Within DFT (r2SCAN), AgLa<sub>2</sub>O<sub>2</sub> [No. 139] is found to have an energy above hull of 0.0 meV/atom, a cohesive energy of 5.84 eV/atom, a states at Fermi level of 0.30 per eV per atom, an unenhanced Sommerfeld coefficient of 3.60 mJ/(mol K²) and a density of 6.31 g/cm³.

Within PBEsol+DMFT, AlHfTi<sub>6</sub> [No. 187] is found to have an electronic heat capacity coefficient γ of 21.200 mJ/(mol K²).

Ta2N [P-31m] was studied in r2SCAN, quasi-harmonic to first order, at constant pressure, with the electrons' part, if any, where its heat capacity at constant pressure at 300 K by r2SCAN equals 62.4 J/(mol K). In the lab, Ta2N (P63/mmc) shows a heat capacity of 67.8 J/(mol K) (300 K, bulk material).

Cd<sub>2</sub>Ag<sub>3</sub>GeO<sub>6</sub> [No. 12] was studied in DFT (r2SCAN), where its energy above hull equals 41 meV/atom, its cohesive energy equals 3.58 eV/atom, its states at Fermi level equals 0.46 per eV per atom, its unenhanced Sommerfeld coefficient equals 13.0 mJ/(mol K²) and its density equals 7.08 g/cm³.

Al<sub>2</sub>ZnAu<sub>8</sub> [No. 12] was studied in DFT (r2SCAN), where its energy above hull equals 42 meV/atom, its cohesive energy equals 3.47 eV/atom, its states at Fermi level equals 0.19 per eV per atom, its unenhanced Sommerfeld coefficient equals 5.1 mJ/(mol K²), its density equals 14.73 g/cm³ and its formation energy with spin-orbit coupling equals -0.201 eV/atom.

Within PBEsol+DMFT, the PtCo(10-10) surface [No. 164] (6.9 Å film) (remark: doubtful: the cells may differ in a second way, such as a distortion that only some of them made, so their differences needn't come from the stated change) is found to have an electronic heat capacity coefficient γ of 51.60 mJ/(mol K²).

Within PBEsol+DMFT, vanadium phosphide (VP) [No. 109] is found to have an electronic heat capacity coefficient γ of 0.612 mJ/(mol K²).

W<sub>3</sub>Nb [No. 225] was studied in DFT (r2SCAN), where its lowest optical phonon at the zone centre (negative if imaginary) equals 172.1 cm⁻¹, its mean linear thermal expansion coefficient at 300 K equals 4.482 10⁻⁶/K, its mean Grüneisen parameter at 300 K equals 1.584, its heat capacity at constant pressure at 300 K equals 95.40 J/(mol K) and its entropy at 298.15 K equals 125.00 J/(mol K).

Within DFT (r2SCAN), MoP [I41md] is found to have a vibrational entropy (50 K) of 1.4 J/(mol K), a vibrational entropy (100 K) of 8.8 J/(mol K), a vibrational entropy (200 K) of 27.8 J/(mol K), a vibrational entropy (298 K) of 43.6 J/(mol K), a vibrational entropy (600 K) of 75.6 J/(mol K) and a vibrational entropy (1000 K) of 100.4 J/(mol K).

Within r2SCAN+rVV10, Ba2Ag3AuSb4 [P-4m2] is found to have an energy above hull of 24 meV/atom, a cohesive energy of 3.48 eV/atom, a states at Fermi level of 0.34 per eV per atom, an unenhanced Sommerfeld coefficient of 7.9 mJ/(mol K²), a density of 7.98 g/cm³ and a formation energy with spin-orbit coupling of -0.587 eV/atom.

BiMnCr2O8 [Cmmm] was studied in r2SCAN+U, where its energy above hull equals 100 meV/atom, its states at Fermi level equals 0.18 per eV per atom, its unenhanced Sommerfeld coefficient equals 5.0 mJ/(mol K²), its density equals 6.52 g/cm³ and its formation energy with spin-orbit coupling equals -1.688 eV/atom.

Within PET-OMAD-S (machine-learned potential), Al<sub>3</sub>Pt<sub>2</sub> [No. 164] is found to have a lowest optical phonon at the zone centre (negative if imaginary) of 111.5 cm⁻¹, a mean linear thermal expansion coefficient at 300 K of 10.26 10⁻⁶/K, a mean Grüneisen parameter at 300 K of 1.969, a heat capacity at constant pressure at 300 K of 115.05 J/(mol K) and an entropy at 298.15 K of 147.55 J/(mol K).

PdRuP [No. 216] was studied in PBEsol+DMFT, where its electronic heat capacity coefficient γ equals 3.210 mJ/(mol K²).

Within PBEsol+DMFT, Co<sub>3</sub>Cr<sub>2</sub>Mn [No. 12] is found to have an electronic heat capacity coefficient γ of 22.152 mJ/(mol K²).

Within PBEsol+DMFT, ZnPd<sub>2</sub>PtSc<sub>4</sub> [No. 166] is found to have an electronic heat capacity coefficient γ of 15.560 mJ/(mol K²).

Within DFT (r2SCAN), LuCo5P3 [No. 62] is found to have an energy above hull of 0.0 meV/atom, a cohesive energy of 5.01 eV/atom, a states at Fermi level of 0.30 per eV per atom, an unenhanced Sommerfeld coefficient of 6.39 mJ/(mol K²) and a density of 8.81 g/cm³.

Within PBEsol+DMFT, CuCo<sub>6</sub>Ta [No. 123] (+2% uniaxial strain along [001]) is found to have an electronic heat capacity coefficient γ of 78.912 mJ/(mol K²).

CoSrN<sub>3</sub> [No. 63] was studied in DFT (r2SCAN), where its energy above hull equals 25 meV/atom, its cohesive energy equals 4.55 eV/atom, its states at Fermi level equals 0.17 per eV per atom, its unenhanced Sommerfeld coefficient equals 2.00 mJ/(mol K²) and its density equals 4.65 g/cm³.

Within DFT (r2SCAN), Pt<sub>2</sub>Rh<sub>2</sub>Re [No. 139] is found to have an energy above hull of 18 meV/atom, a cohesive energy of 6.08 eV/atom, a states at Fermi level of 0.96 per eV per atom, an unenhanced Sommerfeld coefficient of 11.25 mJ/(mol K²), a density of 17.9 g/cm³ and a formation energy with spin-orbit coupling of -0.115 eV/atom.

IrNi<sub>2</sub>B [No. 63] was studied in DFT (r2SCAN), where its energy above hull equals 38 meV/atom, its cohesive energy equals 5.83 eV/atom, its states at Fermi level equals 0.80 per eV per atom, its unenhanced Sommerfeld coefficient equals 7.56 mJ/(mol K²), its density equals 13.05 g/cm³ and its formation energy with spin-orbit coupling equals -0.178 eV/atom.

In<sub>2</sub>Pd<sub>6</sub>P [No. 189] was studied in DFT (r2SCAN), where its energy above hull equals 47 meV/atom, its cohesive energy equals 4.19 eV/atom, its states at Fermi level equals 0.33 per eV per atom, its unenhanced Sommerfeld coefficient equals 6.93 mJ/(mol K²) and its density equals 10.37 g/cm³.

AgFe<sub>4</sub>Ta [No. 216] was studied in DFT (r2SCAN), where its energy above hull equals 164 meV/atom, its cohesive energy equals 4.79 eV/atom, its states at Fermi level equals 1.17 per eV per atom, its unenhanced Sommerfeld coefficient equals 16.62 mJ/(mol K²), its density equals 10.54 g/cm³ and its formation energy with spin-orbit coupling equals 0.120 eV/atom.

AlB<sub>3</sub>P<sub>4</sub> [No. 8] was studied in DFT (PBEsol), where its mean linear thermal expansion coefficient at 300 K equals 2.502 10⁻⁶/K, its mean Grüneisen parameter at 300 K equals 0.482, its heat capacity at constant pressure at 300 K equals 135.92 J/(mol K) and its entropy at 298.15 K equals 110.72 J/(mol K).

Zr<sub>6</sub>MgSc [No. 38] was studied in DFT (r2SCAN), where its energy above hull equals 72 meV/atom, its cohesive energy equals 4.94 eV/atom, its states at Fermi level equals 0.91 per eV per atom, its unenhanced Sommerfeld coefficient equals 17.20 mJ/(mol K²) and its density equals 5.49 g/cm³.

K<sub>2</sub>CsAs [No. 225] was studied in r2SCAN+rVV10, harmonic, where its ratio of the lowest phonon gap's upper edge to its lower (1 if there is no gap) by r2SCAN equals 1, its zero-point energy by r2SCAN equals 16.1 meV per atom and its vibrational entropy at 298 K by r2SCAN equals 201.6 J/(mol K).

Within r2SCAN+rVV10, Y6Sb3AsS2 [C2/m] is found to have an energy above hull of 38 meV/atom, a cohesive energy of 5.39 eV/atom, a states at Fermi level of 0.29 per eV per atom, an unenhanced Sommerfeld coefficient of 8.3 mJ/(mol K²), a density of 5.59 g/cm³ and a formation energy with spin-orbit coupling of -1.752 eV/atom.

Within DFT (r2SCAN), TlBe<sub>2</sub>BO<sub>3</sub>F<sub>2</sub> [No. 155] is found to have a vibrational entropy (50 K) of 31.5 J/(mol K), a vibrational entropy (100 K) of 68.4 J/(mol K), a vibrational entropy (200 K) of 127.8 J/(mol K), a vibrational entropy (298 K) of 177.3 J/(mol K), a vibrational entropy (600 K) of 294.3 J/(mol K) and a vibrational entropy (1000 K) of 397.8 J/(mol K).

NiGd<sub>3</sub>Si<sub>2</sub> [No. 62] was studied in DFT (r2SCAN), where its energy above hull equals 0.0 meV/atom, its cohesive energy equals 5.10 eV/atom, its states at Fermi level equals 0.45 per eV per atom, its unenhanced Sommerfeld coefficient equals 6.42 mJ/(mol K²) and its density equals 7.25 g/cm³. In experiments on NiGd3Si2 (Pnma), the density is 7.27 g/cm³ (X-ray density, X-ray diffraction).

Hf<sub>2</sub>SiAsTe<sub>2</sub> [No. 115] was studied in r2SCAN+rVV10, where its energy above hull equals 40 meV/atom, its cohesive energy equals 5.22 eV/atom, its states at Fermi level equals 0.21 per eV per atom, its unenhanced Sommerfeld coefficient equals 2.94 mJ/(mol K²), its density equals 8.63 g/cm³ and its formation energy with spin-orbit coupling equals -0.841 eV/atom.

CuPdZrHf [No. 38] was studied in DFT (r2SCAN), where its energy above hull equals 45 meV/atom, its cohesive energy equals 5.40 eV/atom, its states at Fermi level equals 0.70 per eV per atom, its unenhanced Sommerfeld coefficient equals 6.56 mJ/(mol K²), its density equals 10.12 g/cm³ and its formation energy with spin-orbit coupling equals -0.393 eV/atom.

Sn<sub>3</sub>Ca<sub>2</sub>O<sub>8</sub> [No. 186] was studied in DFT (r2SCAN), where its vibrational entropy (50 K) equals 17 J/(mol K), its vibrational entropy (100 K) equals 60 J/(mol K), its vibrational entropy (200 K) equals 159 J/(mol K), its vibrational entropy (298 K) equals 248 J/(mol K), its vibrational entropy (600 K) equals 445 J/(mol K) and its vibrational entropy (1000 K) equals 603 J/(mol K).

Within DFT (r2SCAN), Zr2Cu [I4/mcm] is found to have an energy above hull of 18 meV/atom, a cohesive energy of 5.20 eV/atom, a states at Fermi level of 1.29 per eV per atom, an unenhanced Sommerfeld coefficient of 9.15 mJ/(mol K²) and a density of 7.16 g/cm³.